NiAg3 (space group I4/mmm) / PBE / unit cell volume 128.1 Å³ / number of atoms in the cell 8
Al2In2N2PAs (space group Pmm2) / MACE-MPA-0 (machine-learned potential) (remark: doubtful: it relaxed to a cell whose proportions differ from the given one's by over 8%) / unit cell volume (8 atoms) 140.7 Å³ / volume per atom 17.59 Å³